DFT results

When Sn<sub>2</sub>TeI<sub>2</sub> (space group No. 166) is calculated with r2SCAN+rVV10, the vertical distance between the top and bottom atoms of a layer is 7.41 Å, the lattice strain on going from bulk to free-standing monolayer is 0.0 %, the d<sub>interlayer</sub> (bulk) is 10.69 Å and the shortest interatomic distance between layers is 4.18 Å.
We ran r2SCAN+rVV10 on CeSe2S (space group No. 11) and found that its vertical distance between the top and bottom atoms of a layer is 6.20 Å, its d<sub>interlayer</sub> (bulk) is 9.28 Å and its shortest interatomic distance between layers is 3.95 Å.